Crystal; Symmetry; Method; Remark; Result
Rh3Al; Pmmn; r²SCAN; -; cell volume (8 atoms) 109.8 Å³
trigonal Hf3Mg2Li2B10; P3m1; r²SCAN; -; "volume of the conventional unit cell 187.7 Å³; number of atoms in the cell 17"
Al3MoRu2; P4/mmm; GAM; -; "unit-cell volume 83.93 Å³; number of formula units Z 1"
orthorhombic Ti6CCl14; Cmce; r2SCAN+U; -; unit cell volume (84 atoms) 1902 Å³
tetragonal Pt2Co3Mn3; P4mm; r²SCAN; not the ground state; "unit cell volume 108.1 Å³; number of atoms in the cell 8"
pyrite-type NiSe2; Pa-3; PBE+D3; D3 may have made this false; volume of the unit cell (Z = 4) 200.6 Å³
Ta3AgAu; I4mm; HSE; -; "unit-cell volume (Z = 2) 175.5 Å³; volume per atom 17.55 Å³"
tetragonal Sn4Zr4TiHf; P4/m; PET-OMat-S (machine-learned potential); -; "cell volume 224.0 Å³; number of atoms in the cell 10"
A15 IrMo3; -; r²SCAN; -; "volume of the conventional unit cell 123.1 Å³; number of atoms in the cell 8; volume per atom 15.38 Å³"
triclinic BiAu3N20O56; P-1; HSE06+D3; -; "cell volume V 1070 Å³; number of formula units Z 1; volume per atom 13.37 Å³"
Na3InF6; Fm-3m; MACE-MPA-0 (machine-learned potential); -; cell volume (40 atoms) 641.0 Å³
hexagonal PbSe; P6_3mc; rev-vdW-DF2; -; "unit cell volume (Z = 4) 255.7 Å³; volume per atom 31.96 Å³"
hexagonal MnGe; P6_3/mmc; r²SCAN; -; "volume of the conventional unit cell 65.16 Å³; number of atoms in the cell 4; volume per atom 16.29 Å³"
Mg2Hf2Pd; I4/mmm; GGA-PBEsol; -; "volume of the conventional unit cell 199.0 Å³; number of formula units Z 2; volume per atom 19.90 Å³"
hexagonal ScKO2; P6_3/mmc; r²SCAN; -; "volume of the unit cell 109.0 Å³; number of formula units Z 2"
monoclinic In3BN4; Pm; SevenNet-0 (machine-learned potential); -; "unit cell volume 107.3 Å³; number of formula units Z 1"
YRhGe; Pnma; r²SCAN; -; unit cell volume (Z = 4) 224.4 Å³
tetragonal SnZr2; P4/nmm; r²SCAN; -; "unit cell volume 138.0 Å³; number of formula units Z 2"
orthorhombic BiY2F11; Ibam; r²SCAN; -; "cell volume V 866.9 Å³; number of formula units Z 4; volume per atom 15.48 Å³"
monoclinic La4TeSe3At4; Cm; LDA; -; conventional cell volume (24 atoms) 914.1 Å³
cubic Zn5Be16Pd3; P-43m; r²SCAN; -; "unit cell volume (24 atoms) 234.2 Å³; volume per atom 9.760 Å³"
NH4CoCl3; P63; r2SCAN+rVV10; -; "unit cell volume (Z = 2) 243.4 Å³; volume per atom 13.52 Å³"
tetragonal Ga5CoTi; P4/mmm; PET-OMAD-S (machine-learned potential); -; "unit cell volume 103.4 Å³; number of atoms in the cell 7"
monoclinic BiMgAg; C2/m; r²SCAN; -; cell volume (Z = 4) 299.8 Å³
LuAg4; I4/m; BEEF-vdW; -; "unit cell volume 198.6 Å³; number of atoms in the cell 10"
orthorhombic YCa4AsS4; Immm; r2SCAN+rVV10; -; "unit cell volume 465.0 Å³; number of formula units Z 2"
tetragonal ZrTiSr2O6; P4/mmm; GGA-PBEsol; -; "conventional cell volume 130.3 Å³; number of formula units Z 1"
tetragonal Mn2KHTe2; P4/mmm; r2SCAN+rVV10; -; "unit cell volume 140.5 Å³; number of atoms in the cell 6"
tetragonal SnInAu2; P4/mmm; TM; -; "unit cell volume 81.86 Å³; number of formula units Z 1"
tetragonal ScEu2O3Cl; P4/nmm; GGA-PBE; -; volume of the conventional unit cell (14 atoms) 235.5 Å³
triclinic Cu12PtNi; P-1; HSE12s; -; unit cell volume (14 atoms) 171.2 Å³
stannite SnCdCu2Se4; -; GGA-PBEsol; -; volume of the conventional unit cell (Z = 2) 385.3 Å³